Pd6Ag2S (space group Fm-3m) | r2SCAN meta-GGA (remark: metallic, and in good metals electrons carry most of the heat) | Pugh's ductility index (B/G): 6.30 | longitudinal speed of sound: 4.15 km s⁻¹ | shear wave velocity: 1.50 km s⁻¹ | mean sound velocity v$_{m}$: 1.71 km s⁻¹ | characteristic Debye temperature Θ: 202 K | theoretical minimum κ$_{L}$: 0.63 W m-1 K-1
LaP2 (space group Cc) | r2SCAN meta-GGA | Pugh's ductility index (B/G): 1.66 | longitudinal speed of sound: 5.17 km s⁻¹ | shear wave velocity: 2.99 km s⁻¹ | mean sound velocity v$_{m}$: 3.31 km s⁻¹ | characteristic Debye temperature Θ: 346 K | theoretical minimum κ$_{L}$: 0.76 W m-1 K-1
InGa2AlO6 (space group C2/c) | r2SCAN meta-GGA | Pugh's ductility index (B/G): 2.30 | longitudinal speed of sound: 7.11 km s⁻¹ | shear wave velocity: 3.73 km s⁻¹ | mean sound velocity v$_{m}$: 4.17 km s⁻¹ | characteristic Debye temperature Θ: 558 K | theoretical minimum κ$_{L}$: 1.6 W m-1 K-1
RhAl2 (space group Fd-3m) | r2SCAN meta-GGA (remark: metallic, and in good metals electrons carry most of the heat) | Pugh's ductility index (B/G): 2.13 | longitudinal speed of sound: 6.28 km s⁻¹ | shear wave velocity: 3.38 km s⁻¹ | mean sound velocity v$_{m}$: 3.77 km s⁻¹ | characteristic Debye temperature Θ: 456 K | theoretical minimum κ$_{L}$: 1.2 W m-1 K-1
La$_{2}$ZnTi$_{2}$O$_{8}$ (space group P$\bar{4}$m2) | r2SCAN meta-GGA | Pugh's ductility index (B/G): 2.58 | longitudinal speed of sound: 6.48 km s⁻¹ | shear wave velocity: 3.28 km s⁻¹ | mean sound velocity v$_{m}$: 3.67 km s⁻¹ | characteristic Debye temperature Θ: 461 K | theoretical minimum κ$_{L}$: 1.3 W m-1 K-1
GaNb4Te8 (space group R3m) | r²SCAN+rVV10 | Pugh's ductility index (B/G): 2.16 | longitudinal speed of sound: 3.80 km s⁻¹ | shear wave velocity: 2.03 km s⁻¹ | mean sound velocity v$_{m}$: 2.27 km s⁻¹ | characteristic Debye temperature Θ: 225 K | theoretical minimum κ$_{L}$: 0.49 W m-1 K-1
Co$_{4}$Zn (space group I4/m) | r2SCAN meta-GGA (remark: metallic, and in good metals electrons carry most of the heat) | Pugh's ductility index (B/G): 2.59 | longitudinal speed of sound: 5.65 km s⁻¹ | shear wave velocity: 2.85 km s⁻¹ | mean sound velocity v$_{m}$: 3.20 km s⁻¹ | characteristic Debye temperature Θ: 425 K | theoretical minimum κ$_{L}$: 1.3 W m-1 K-1
cubic RbCaF$_{3}$ | r2SCAN meta-GGA | Pugh's ductility index (B/G): 1.85 | longitudinal speed of sound: 5.25 km s⁻¹ | shear wave velocity: 2.94 km s⁻¹ | mean sound velocity v$_{m}$: 3.27 km s⁻¹ | characteristic Debye temperature Θ: 374 K | theoretical minimum κ$_{L}$: 0.91 W m-1 K-1; vs measured: longitudinal speed of sound = 5.028 km/s (cubic perovskite, 298 K, isotropic Hill average of measured single-crystal elastic constants, ultrasonic pulse), transverse speed of sound = 2.821 km/s (perovskite, 298 K, Hill average of measured single-crystal constants, ultrasonic pulse), Debye temperature = 358.7 K (perovskite, 298 K, from elastic constants, Hill average of measured single-crystal constants, ultrasonic pulse)
AlPS$_{4}$ (space group I$\bar{4}$) | r2SCAN meta-GGA | Pugh's ductility index (B/G): 1.47 | longitudinal speed of sound: 4.75 km s⁻¹ | shear wave velocity: 2.84 km s⁻¹ | mean sound velocity v$_{m}$: 3.14 km s⁻¹ | characteristic Debye temperature Θ: 330 K | theoretical minimum κ$_{L}$: 0.72 W m-1 K-1
TaNb$_{2}$Co$_{9}$ (space group R$\bar{3}$m) | r2SCAN meta-GGA (remark: metallic, and in good metals electrons carry most of the heat) | Pugh's ductility index (B/G): 3.56 | longitudinal speed of sound: 5.65 km s⁻¹ | shear wave velocity: 2.55 km s⁻¹ | mean sound velocity v$_{m}$: 2.88 km s⁻¹ | characteristic Debye temperature Θ: 376 K | theoretical minimum κ$_{L}$: 1.2 W m-1 K-1
MnF$_{3}$ (space group C2/c) | r²SCAN+U | Pugh's ductility index (B/G): 1.12 | longitudinal speed of sound: 3.95 km s⁻¹ | shear wave velocity: 2.52 km s⁻¹ | mean sound velocity v$_{m}$: 2.77 km s⁻¹ | characteristic Debye temperature Θ: 354 K | theoretical minimum κ$_{L}$: 0.92 W m-1 K-1
BaPt$_{3}$Al$_{5}$ (space group Cmcm) | r2SCAN meta-GGA (remark: metallic, and in good metals electrons carry most of the heat) | Pugh's ductility index (B/G): 2.32 | longitudinal speed of sound: 4.57 km s⁻¹ | shear wave velocity: 2.39 km s⁻¹ | mean sound velocity v$_{m}$: 2.68 km s⁻¹ | characteristic Debye temperature Θ: 297 K | theoretical minimum κ$_{L}$: 0.72 W m-1 K-1
GaTe (space group C2/m) | r²SCAN+rVV10 | Pugh's ductility index (B/G): 2.17 | longitudinal speed of sound: 2.45 km s⁻¹ | shear wave velocity: 1.31 km s⁻¹ | mean sound velocity v$_{m}$: 1.46 km s⁻¹ | characteristic Debye temperature Θ: 136 K | theoretical minimum κ$_{L}$: 0.28 W m-1 K-1; vs measured: GaTe (monoclinic, C2/m): Debye temperature = 158 K
La$_{4}$Te$_{7}$ (space group P$\bar{4}$2m) | r²SCAN+rVV10 (remark: metallic, and in good metals electrons carry most of the heat) | Pugh's ductility index (B/G): 1.90 | longitudinal speed of sound: 3.77 km s⁻¹ | shear wave velocity: 2.10 km s⁻¹ | mean sound velocity v$_{m}$: 2.33 km s⁻¹ | characteristic Debye temperature Θ: 215 K | theoretical minimum κ$_{L}$: 0.43 W m-1 K-1
TiTaNi$_{6}$ (space group P$\bar{6}$m2) | r2SCAN meta-GGA (remark: metallic, and in good metals electrons carry most of the heat) | Pugh's ductility index (B/G): 2.34 | longitudinal speed of sound: 5.92 km s⁻¹ | shear wave velocity: 3.09 km s⁻¹ | mean sound velocity v$_{m}$: 3.45 km s⁻¹ | characteristic Debye temperature Θ: 453 K | theoretical minimum κ$_{L}$: 1.3 W m-1 K-1
Ba$_{2}$AuAs (space group R3m) | r²SCAN+rVV10 | Pugh's ductility index (B/G): 2.06 | longitudinal speed of sound: 2.74 km s⁻¹ | shear wave velocity: 1.49 km s⁻¹ | mean sound velocity v$_{m}$: 1.66 km s⁻¹ | characteristic Debye temperature Θ: 148 K | theoretical minimum κ$_{L}$: 0.29 W m-1 K-1
HfAg$_{2}$Zn$_{3}$ (space group P6/mmm) | r2SCAN meta-GGA (remark: metallic, and in good metals electrons carry most of the heat) | Pugh's ductility index (B/G): 2.07 | longitudinal speed of sound: 4.49 km s⁻¹ | shear wave velocity: 2.44 km s⁻¹ | mean sound velocity v$_{m}$: 2.72 km s⁻¹ | characteristic Debye temperature Θ: 318 K | theoretical minimum κ$_{L}$: 0.80 W m-1 K-1
La$_{4}$Ag$_{3}$Au (space group Pm) | r2SCAN meta-GGA (remark: metallic, and in good metals electrons carry most of the heat) | Pugh's ductility index (B/G): 3.66 | longitudinal speed of sound: 3.15 km s⁻¹ | shear wave velocity: 1.41 km s⁻¹ | mean sound velocity v$_{m}$: 1.59 km s⁻¹ | characteristic Debye temperature Θ: 155 K | theoretical minimum κ$_{L}$: 0.36 W m-1 K-1
Ba$_{2}$SrBiN (space group P4/mmm) | r²SCAN+rVV10 | Pugh's ductility index (B/G): 1.34 | longitudinal speed of sound: 3.76 km s⁻¹ | shear wave velocity: 2.30 km s⁻¹ | mean sound velocity v$_{m}$: 2.54 km s⁻¹ | characteristic Debye temperature Θ: 239 K | theoretical minimum κ$_{L}$: 0.46 W m-1 K-1
PtBe12 (space group I4/mmm) | r2SCAN meta-GGA (remark: metallic, and in good metals electrons carry most of the heat) | Pugh's ductility index (B/G): 1.59 | longitudinal speed of sound: 7.42 km s⁻¹ | shear wave velocity: 4.34 km s⁻¹ | mean sound velocity v$_{m}$: 4.81 km s⁻¹ | characteristic Debye temperature Θ: 705 K | theoretical minimum κ$_{L}$: 2.2 W m-1 K-1
ZrNb$_{2}$Sn (space group Cmcm) | r2SCAN meta-GGA (remark: metallic, and in good metals electrons carry most of the heat) | Pugh's ductility index (B/G): 3.86 | longitudinal speed of sound: 4.83 km s⁻¹ | shear wave velocity: 2.12 km s⁻¹ | mean sound velocity v$_{m}$: 2.39 km s⁻¹ | characteristic Debye temperature Θ: 260 K | theoretical minimum κ$_{L}$: 0.67 W m-1 K-1
ScSi (space group Cmcm) | r2SCAN meta-GGA (remark: metallic, and in good metals electrons carry most of the heat) | Pugh's ductility index (B/G): 1.40 | longitudinal speed of sound: 7.79 km s⁻¹ | shear wave velocity: 4.71 km s⁻¹ | mean sound velocity v$_{m}$: 5.21 km s⁻¹ | characteristic Debye temperature Θ: 590 K | theoretical minimum κ$_{L}$: 1.4 W m-1 K-1
Zn2Mn(AsO4)2 (space group P-1) | r²SCAN+U | Pugh's ductility index (B/G): 2.50 | longitudinal speed of sound: 5.16 km s⁻¹ | shear wave velocity: 2.64 km s⁻¹ | mean sound velocity v$_{m}$: 2.95 km s⁻¹ | characteristic Debye temperature Θ: 380 K | theoretical minimum κ$_{L}$: 1.1 W m-1 K-1
Ba$_{5}$ZnGa$_{2}$ (space group I4/mcm) | r2SCAN meta-GGA (remark: metallic, and in good metals electrons carry most of the heat) | Pugh's ductility index (B/G): 2.12 | longitudinal speed of sound: 2.56 km s⁻¹ | shear wave velocity: 1.38 km s⁻¹ | mean sound velocity v$_{m}$: 1.54 km s⁻¹ | characteristic Debye temperature Θ: 132 K | theoretical minimum κ$_{L}$: 0.25 W m-1 K-1
FeAsO4 (space group P3121) | r²SCAN+U | Pugh's ductility index (B/G): 1.68 | longitudinal speed of sound: 3.51 km s⁻¹ | shear wave velocity: 2.02 km s⁻¹ | mean sound velocity v$_{m}$: 2.24 km s⁻¹ | characteristic Debye temperature Θ: 272 K | theoretical minimum κ$_{L}$: 0.70 W m-1 K-1
W$_{2}$Mn$_{3}$Si (space group P6$_{3}$/mmc) | r2SCAN meta-GGA (remark: metallic, and in good metals electrons carry most of the heat) | Pugh's ductility index (B/G): 1.61 | longitudinal speed of sound: 6.15 km s⁻¹ | shear wave velocity: 3.59 km s⁻¹ | mean sound velocity v$_{m}$: 3.98 km s⁻¹ | characteristic Debye temperature Θ: 508 K | theoretical minimum κ$_{L}$: 1.4 W m-1 K-1
Mn$_{3}$Al$_{5}$ (space group Cmmm) | r2SCAN meta-GGA (remark: metallic, and in good metals electrons carry most of the heat) | Pugh's ductility index (B/G): 1.15 | longitudinal speed of sound: 6.97 km s⁻¹ | shear wave velocity: 4.42 km s⁻¹ | mean sound velocity v$_{m}$: 4.87 km s⁻¹ | characteristic Debye temperature Θ: 599 K | theoretical minimum κ$_{L}$: 1.5 W m-1 K-1
In$_{2}$SnSe$_{4}$ (space group C2/m) | r²SCAN+rVV10 | Pugh's ductility index (B/G): 2.21 | longitudinal speed of sound: 3.58 km s⁻¹ | shear wave velocity: 1.90 km s⁻¹ | mean sound velocity v$_{m}$: 2.13 km s⁻¹ | characteristic Debye temperature Θ: 211 K | theoretical minimum κ$_{L}$: 0.46 W m-1 K-1
C8H5F3N2 (space group P32) | r²SCAN+rVV10 | Pugh's ductility index (B/G): 2.57 | longitudinal speed of sound: 3.22 km s⁻¹ | shear wave velocity: 1.63 km s⁻¹ | mean sound velocity v$_{m}$: 1.82 km s⁻¹ | characteristic Debye temperature Θ: 250 K | theoretical minimum κ$_{L}$: 0.76 W m-1 K-1
Sc$_{8}$PdAu$_{2}$ (space group C2/m) | r2SCAN meta-GGA (remark: metallic, and in good metals electrons carry most of the heat) | Pugh's ductility index (B/G): 2.11 | longitudinal speed of sound: 4.68 km s⁻¹ | shear wave velocity: 2.53 km s⁻¹ | mean sound velocity v$_{m}$: 2.82 km s⁻¹ | characteristic Debye temperature Θ: 302 K | theoretical minimum κ$_{L}$: 0.70 W m-1 K-1
Tm$_{3}$Pt$_{4}$ (space group R$\bar{3}$) | r2SCAN meta-GGA (remark: metallic, and in good metals electrons carry most of the heat) | Pugh's ductility index (B/G): 3.86 | longitudinal speed of sound: 3.38 km s⁻¹ | shear wave velocity: 1.48 km s⁻¹ | mean sound velocity v$_{m}$: 1.67 km s⁻¹ | characteristic Debye temperature Θ: 185 K | theoretical minimum κ$_{L}$: 0.49 W m-1 K-1
Au$_{3}$P$_{11}$ (space group Cm) | r2SCAN meta-GGA | Pugh's ductility index (B/G): 1.61 | longitudinal speed of sound: 4.75 km s⁻¹ | shear wave velocity: 2.77 km s⁻¹ | mean sound velocity v$_{m}$: 3.07 km s⁻¹ | characteristic Debye temperature Θ: 338 K | theoretical minimum κ$_{L}$: 0.78 W m-1 K-1